{"compound": "Sr4STe3", "space_group": "Cmmm", "method": "r2SCAN", "unit-cell volume [Å³]": 562.6, "number of atoms in the cell": 16}
{"compound": "Ag4TeS5", "space_group": "P-1", "method": "r2SCAN+rVV10", "volume of the conventional unit cell (20 atoms) [Å³]": 484.2, "volume per atom [Å³]": 24.21}
{"compound": "Gd2NF3", "space_group": "P-4m2", "method": "r2SCAN", "volume of the unit cell (6 atoms) [Å³]": 86.16}
{"compound": "Pb3Si2C3", "space_group": "P3m1", "method": "PBEsol", "cell volume V [Å³]": 154.9, "number of atoms in the cell": 8}
{"compound": "barium germanide BaGe2", "space_group": "R-3m", "method": "MACE-MPA-0 (machine-learned potential)", "unit cell volume (hexagonal axes) [Å³]": 266.3, "number of atoms in the cell": 9}
{"compound": "rubidium aluminum gallium oxide Rb4Al3GaO8", "space_group": "P-4m2", "method": "PBEsol", "volume of the unit cell [Å³]": 267.5, "number of formula units Z": 1}
{"compound": "In4Al2NP5", "space_group": "Pm", "method": "PBEsol", "volume of the unit cell [Å³]": 261.9, "number of atoms in the cell": 12}
{"compound": "niobium vanadium boride NbVB", "space_group": "Cmcm", "method": "r2SCAN", "unit cell volume [Å³]": 146.4, "number of formula units Z": 4, "volume per atom [Å³]": 12.20}
{"compound": "Pd-Ni compound PdNi4", "space_group": "I4/m", "method": "PBEsol", "unit cell volume (10 atoms) [Å³]": 113.1}
{"compound": "double perovskite Sr2GdNbO6", "method": "r2SCAN", "volume of the conventional unit cell (20 atoms) [Å³]": 286.8}
{"compound": "Hg2Zn5S5Se2", "space_group": "R3m", "method": "PBEsol", "unit-cell volume (hexagonal axes) [Å³]": 916.4, "number of atoms in the cell": 42}
{"compound": "Ca2MgSbN", "space_group": "P4/mmm", "method": "r2SCAN", "unit cell volume [Å³]": 103.4, "number of formula units Z": 1, "volume per atom [Å³]": 20.67}